Calculated properties

r2SCAN gives ScO (Pmmn) a C44 of 77.5 GPa, a C55 of 53.1 GPa and a C66 of 39.5 GPa.

r²SCAN+rVV10 predicts that ordered Cd₀.₂₅Zn₀.₇₅Se (Amm2, no. 38) has a C11 of 101 GPa, a C12 of 33.7 GPa, a C13 of 52.6 GPa, a C22 of 104 GPa, a C23 of 54.5 GPa and a C33 of 83.5 GPa.